Simulation summary

crystal; symmetry; functional; remark; result
Ni3Cu5; Cmmm, #65; PBEsol+DMFT; -; electronic heat capacity coefficient γ 23.496 mJ/(mol K²)
IrCuCl6; C2/m, #12; PBEsol+DMFT; -; electronic heat capacity coefficient γ 23.680 mJ/(mol K²)
AgPdS2O8; C2/m, #12; DFT-r2SCAN; -; "isochoric heat capacity (50 K) 49 J/(mol K); isochoric heat capacity (100 K) 100 J/(mol K); isochoric heat capacity (200 K) 162 J/(mol K); isochoric heat capacity (298 K) 203 J/(mol K); isochoric heat capacity (600 K) 260 J/(mol K); isochoric heat capacity (1000 K) 283 J/(mol K)"
iron-nickel-tantalum-boron glass (64 at.% Fe, 18 at.% Ni, 8 at.% Ta and 10 at.% B); -; DFT-r2SCAN; a learned potential made the glass; "vibrational entropy at 300 K 3.43 k_B per atom; zero-point energy 41.1 meV/atom"
SnAu8Cu2; C2/m, #12; DFT-r2SCAN; -; "energy above hull 38 meV/atom; cohesive energy 3.50 eV/atom; states at Fermi level 0.26 per eV per atom; unenhanced Sommerfeld coefficient 6.8 mJ/(mol K²); density 16.14 g/cm³; formation energy with spin-orbit coupling -0.012 eV/atom"
In4Pt4Mg3; Immm, #71; DFT-r2SCAN; -; "energy above hull 96 meV/atom; cohesive energy 4.02 eV/atom; states at Fermi level 0.36 per eV per atom; unenhanced Sommerfeld coefficient 9.5 mJ/(mol K²); density 10.5 g/cm³; formation energy with spin-orbit coupling -0.590 eV/atom"
WHo3B7; Cmcm, #63; DFT-r2SCAN; 4f levels left out; "energy above hull 0.0 meV/atom; states at Fermi level 0.12 per eV per atom; unenhanced Sommerfeld coefficient 3.0 mJ/(mol K²); density 9.70 g/cm³; formation energy with spin-orbit coupling -0.673 eV/atom"
Nd2MoO10Se2; P-1, #2; DFT-r2SCAN; -; "isochoric heat capacity (50 K) 58 J/(mol K); isochoric heat capacity (100 K) 140 J/(mol K); isochoric heat capacity (200 K) 236 J/(mol K); isochoric heat capacity (298 K) 286 J/(mol K); isochoric heat capacity (600 K) 344 J/(mol K); isochoric heat capacity (1000 K) 363 J/(mol K)"